Sc₄Ag₂AuIn [R3̄m] by r2SCAN -> energy above hull (E_hull) 9 meV per atom, E_coh 3.97 eV atom⁻¹, electronic DOS g(EF) 0.69 per eV per atom, γ_band 12.96 mJ/(mol K²), density 7.21 g/cc, ΔHf (incl. SOC) -0.522 eV atom⁻¹
Sr₂Ru₃B₅ [C2] by r2SCAN -> energy above hull (E_hull) 21 meV per atom, E_coh 5.75 eV atom⁻¹, electronic DOS g(EF) 0.26 per eV per atom, γ_band 6.2 mJ/(mol K²), density 6.11 g/cc